Simulation summary

[MACE-MPA-0 (machine-learned potential)] Ba3Mg3Pd3Zn2Cd (#8): volume of the unit cell (Z = 2) = 669.5 Å³
[MACE-MPA-0 (machine-learned potential)] CdZn7O8 (#156): volume of the unit cell = 206.7 Å³, number of formula units Z = 1
[DFT (PBEsol)] K2Al2As2O (P-1): volume of the unit cell (7 atoms) = 155.1 Å³
[r2SCAN meta-GGA] Ag2NiSn (#216): volume of the unit cell (16 atoms) = 264.7 Å³
[r2SCAN+rVV10] TiNiGeSb (#129): volume of the unit cell = 130.0 Å³, number of formula units Z = 2
[r2SCAN meta-GGA] KAu3Sn3 (Pmmn): volume of the unit cell = 340.6 Å³, number of atoms in the cell = 14
[LDA+U] hexagonal lanthanum sesquioxide: volume of the unit cell (Z = 1) = 77.74 Å³, volume per atom = 15.55 Å³
[rev-vdW-DF2] Y2AuAlSe5 (P3m1): volume of the unit cell = 221.2 Å³, number of atoms in the cell = 9, volume per atom = 24.58 Å³
[r2SCAN meta-GGA] LiTlSrF6 (P312): volume of the unit cell = 135.8 Å³, number of formula units Z = 1
[MACE-MPA-0 (machine-learned potential)] Al2GaAs3 (P3m1): volume of the unit cell = 140.8 Å³, number of atoms in the cell = 6
[rev-vdW-DF2] Sb4NBr (P3m1): volume of the unit cell (12 atoms) = 301.3 Å³, volume per atom = 25.11 Å³
[r2SCAN meta-GGA] Ba4PdIn (#11): volume of the unit cell (Z = 2) = 496.7 Å³
[DFT (PBEsol)] PdInO2 (P63/mmc): volume of the unit cell = 110.9 Å³, number of formula units Z = 2
[r2SCANh] CsNaY2Se4 (P-6m2): volume of the unit cell = 232.9 Å³, number of formula units Z = 1
[PET-OMat-S (machine-learned potential)] Sr3Cu2Fe2O5Se2 (I4/mmm): volume of the unit cell (Z = 2) = 437.6 Å³, volume per atom = 15.63 Å³
[vdW-DF3-opt2] La3Ni2S6 (#139): volume of the unit cell = 473.0 Å³, number of formula units Z = 2